First-principles data

Compound  Symmetry  Method  Remark  Result
cuprous sulfate (Cu2SO4)  Fddd  r2SCAN+D3(BJ)  -  unit-cell volume 682.6 Å³; number of formula units Z 8
sodium manganese dioxide (NaMnO2)  I41/amd  r2SCAN  -  unit-cell volume 337.9 Å³; number of atoms in the cell 32; volume per atom 10.56 Å³
V3C  Pnma  PBEsol  -  unit-cell volume (16 atoms) 170.7 Å³
TiCu3Au2  P63/mmc  r2SCAN  -  unit-cell volume 174.1 Å³; number of formula units Z 2
Ga4Ge2SeS  I-4  HSE06  -  unit-cell volume 370.7 Å³; number of formula units Z 2
CsVTe2  C2/c  LDA  -  unit-cell volume (16 atoms) 578.7 Å³; volume per atom 36.17 Å³
PtNiCuRu  Imm2  r2SCAN  -  unit-cell volume 205.2 Å³; number of formula units Z 4
GeSi3C4  R3m  optB88-vdW  doubtful: it relaxed to a cell whose proportions differ from the given one's by over 8%  unit-cell volume (hexagonal axes, 24 atoms) 297.8 Å³
Hg3AsS4Br  P63mc  HSEsol  -  unit-cell volume (Z = 2) 449.5 Å³
Ba2Bi2O5  P4/mmm  SCAN+rVV10  -  unit-cell volume (9 atoms) 160.1 Å³
ZrNb2TaSi8  C222  PET-OMat-S (machine-learned potential)  -  unit-cell volume (Z = 2) 364.6 Å³
Ti4WV3C4  R3m  PBEsol  -  unit-cell volume (hexagonal axes) 427.9 Å³; number of atoms in the cell 36
Sn4As3  R-3m  MS2  -  unit-cell volume (hexagonal axes) 528.6 Å³; number of formula units Z 3; volume per atom 25.17 Å³
Rb4Al3GaO8  P-4m2  SevenNet-0+D3(BJ) (machine-learned potential)  -  unit-cell volume 270.0 Å³; number of formula units Z 1
rock-salt sodium bromide  Fm-3m  PBEsol  -  unit-cell volume (8 atoms) 208.9 Å³
Lu2Zn2O5  P42/m  r2SCAN  -  unit-cell volume 234.7 Å³; number of formula units Z 2; volume per atom 13.04 Å³
La2GeSi  Amm2  PBEsol  -  unit-cell volume 202.8 Å³; number of formula units Z 2; volume per atom 25.35 Å³
Cu6Ge  R-3m  r2SCAN  -  unit-cell volume (hexagonal axes, Z = 3) 252.0 Å³
AuAg2Sb  P-3m1  PBEsol  -  unit-cell volume (Z = 1) 76.83 Å³
Cd3Be2Te5  Imm2  PET-OMat-S (machine-learned potential)  -  unit-cell volume (Z = 2) 604.3 Å³
Li2MnF6  P42/mnm  PBEsol  -  unit-cell volume (Z = 2) 183.4 Å³
Cd2Mn3O8  C2/m  r2SCAN+U  -  unit-cell volume (Z = 2) 293.3 Å³
SrPbO2  P4/mmm  PBE  -  unit-cell volume 71.35 Å³; number of atoms in the cell 4; volume per atom 17.84 Å³
LiSrCa2  F-43m  PBE  -  unit-cell volume 654.6 Å³; number of formula units Z 4